CuZrF$_{6}$ in I4/mmm / DFT (r2SCAN) / largest atomic moment 0.82 μB / magnetisation 0.00 T / lead of parallel spins over the best other order -3 meV per magnetic atom
ZnGeN2 in R-3m, -2.4% biaxial strain in the (0001) plane / DFT-PBEsol / lattice constant a 2.886 Å / lattice constant c 15.24 Å / density 7.528 g/cm³ / mean distance to the nearest neighbour 2.051 Å / shortest distance from Zn to its first shell of neighbours 2.193 Å / longest distance from Zn to its first shell of neighbours 2.193 Å